Computed values

compound & space group & theory & remark & result \\
\hline
KGaTe & Imma & DFT-HSE06 & - & unit-cell volume 458.6 Å³; number of formula units Z 4 \\
Sc₂NiPt & Fm-3m & DFT-r2SCAN & - & unit-cell volume (Z = 4) 267.5 Å³ \\
Sr₂Bi₂O₂Te₃ & C2/m & DFT-r2SCAN & - & unit-cell volume 515.8 Å³; number of atoms in the cell 18 \\
Cu₂In₃Ga₃P₄S₄ & I222 & DFT-PBEsol & - & unit-cell volume 670.4 Å³; number of atoms in the cell 32; volume per atom 20.95 Å³ \\
MoFe3 & Pm-3m & DFT-r2SCAN & doubtful & unit-cell volume (4 atoms) 48.59 Å³ \\
BaPdHgIn & R3m & HSEsol & - & unit-cell volume (hexagonal axes) 336.6 Å³; number of atoms in the cell 12 \\
paramelaconite (Cu₄O₃) & - & HSEsol & - & unit-cell volume (Z = 4) 324.5 Å³; volume per atom 11.59 Å³ \\
Bi₂TeSe₂ & Cm & GFN1-xTB (tight binding) & - & unit-cell volume 542.9 Å³; number of atoms in the cell 20 \\
MoN₂ & P6₃/mmc & DFT-r2SCAN & - & unit-cell volume (Z = 2) 56.64 Å³ \\
Y₂RhAs₂ & P6₃/mmc & DFT-r2SCAN & - & unit-cell volume 219.5 Å³; number of formula units Z 2 \\
CaCoOS & Cmc2₁ & r2SCAN+rVV10 & - & unit-cell volume 262.5 Å³; number of formula units Z 4; volume per atom 16.41 Å³ \\
sigma-phase Ta₁₁Pt₄ & - & DFT-r2SCAN & - & unit-cell volume 515.1 Å³; number of atoms in the cell 30 \\
AgCl & Pm-3m & DFT-HSE06 & - & unit-cell volume (Z = 1) 40.14 Å³; volume per atom 20.07 Å³ \\
Ag2ScGe & P4/mmm & DFT (LDA) & - & unit-cell volume 68.47 Å³; number of atoms in the cell 4 \\
cubic SrZrO₃ & - & DFT-r2SCAN & - & unit-cell volume (Z = 1) 71.34 Å³ \\
HfAg9 & C2/m & DFT-r2SCAN & - & unit-cell volume 351.0 Å³; number of formula units Z 2 \\
NiVAsO₆ & Cc & SevenNet-l3i5 (machine-learned potential) & - & unit-cell volume 486.2 Å³; number of atoms in the cell 36 \\
AgNi₄Sn & F-43m & GAM & - & unit-cell volume 329.6 Å³; number of formula units Z 4 \\
Nd₂Mn₄Ir₁₃ & R3m & DFT-r2SCAN & - & unit-cell volume (hexagonal axes, 57 atoms) 908.0 Å³; volume per atom 15.93 Å³ \\
HfTi5N5 & C2/m & DFT-r2SCAN & - & unit-cell volume (Z = 2) 236.9 Å³ \\
Zn₄SO₇ & F-43m & DFT (LDA) & - & unit-cell volume 537.6 Å³; number of atoms in the cell 48 \\
Ba₃As₂S₈ & P-3m1 & PBEsol+D3(BJ) & - & unit-cell volume 321.3 Å³; number of formula units Z 1 \\
CsKNi₂F₆ & P4/mmm & r2SCAN+U & - & unit-cell volume 138.0 Å³; number of formula units Z 1 \\
B2NP & R3m & DFT-PBE & - & unit-cell volume (hexagonal axes) 106.4 Å³; number of formula units Z 3 \\
Fe₃AlH & Pm-3m & LAK & doubtful & unit-cell volume (Z = 1) 53.62 Å³ \\
TiCrN & P3m1 & RPBE & - & unit-cell volume (3 atoms) 33.49 Å³; volume per atom 11.16 Å³ \\
K₂NpPu₂S₆ & C2/m & r2SCAN+rVV10 & - & unit-cell volume 632.7 Å³; number of atoms in the cell 22 \\
Rh₈CoNi & P2/m & PET-OMat-S (machine-learned potential) & - & unit-cell volume 135.2 Å³; number of atoms in the cell 10 \\
Ca₂Ge₂Se₃Te₃ & Cm & PET-OMAD-S (machine-learned potential) & - & unit-cell volume 551.6 Å³; number of formula units Z 2 \\
K2SiBr6 & Fm-3m & r2SCAN+rVV10 & - & unit-cell volume 1047 Å³; number of formula units Z 4 \\
Ba₂YF₇ & C2/c & DFT-r2SCAN & - & unit-cell volume (40 atoms) 604.8 Å³; volume per atom 15.12 Å³ \\
MgCu2SnSe3Te & Cm & HSEsol+SOC & - & unit-cell volume 397.5 Å³; number of formula units Z 2 \\